Calculated properties

Formula & Space group & Functional & Result \\
\hline
Ca$_3$Pt$_4$Al$_4$ & I$\bar{4}$3m, no. 217 & r2SCAN meta-GGA & modulus of rigidity 20.3 GPa; Young's modulus of elasticity 56.5 GPa; Poisson's ratio (μ) 0.39; density ρ 7.33 g cm⁻³; bulk modulus under hydrostatic loading 88.1 GPa; universal anisotropy index (5G_V/G$_R$ + K$_V$/K$_R$ − 6) 0.26 \\
YMg$_4$Ag & P$\bar{6}$2m, no. 189 & r2SCAN meta-GGA & modulus of rigidity 17.7 GPa; Young's modulus of elasticity 47.4 GPa; Poisson's ratio (μ) 0.34; density ρ 3.57 g cm⁻³; bulk modulus under hydrostatic loading 48.8 GPa; universal anisotropy index (5G_V/G$_R$ + K$_V$/K$_R$ − 6) 3.6 \\
VTcN$_4$H$_4$ & Pmma, no. 51 & r2SCAN meta-GGA & modulus of rigidity 49 GPa; Young's modulus of elasticity 117 GPa \\
Mg5Ga4Sn & P4/mmm & r2SCAN meta-GGA & modulus of rigidity 18.4 GPa; Young's modulus of elasticity 49.5 GPa; Poisson's ratio (μ) 0.34; density ρ 4.41 g cm⁻³; bulk modulus under hydrostatic loading 52.7 GPa; universal anisotropy index (5G_V/G$_R$ + K$_V$/K$_R$ − 6) 0.18 \\